A neutral O vacancy defect in C-type Sc₂O₃ (in the oxygen-rich limit) was studied in r²SCAN, where its defect formation energy equals 6.99 eV.

Ta3Co8Al (P3m1) was studied in r²SCAN, where its states at the Fermi level equals 1.06 per eV per atom.

cubic MnRhZn₂ intermetallic (Fm3̄m, no. 225) was studied in r²SCAN, where its absorption of a small sphere in water (400 to 700 nm) equals 15 μm²/μm³ and its absorption of a small sphere in water (700 to 1350 nm) equals 5.3 μm²/μm³.

orthorhombic V₃W₂Cr intermetallic (Cmmm, no. 65) was studied in r2SCAN + spin-orbit coupling, where its orbital moments (spins along c, W) equals -0.010 μB, its orbital moments (spins along c, Cr) equals -0.021 μB and its orbital moments (spins along b, Cr) equals -0.021 μB.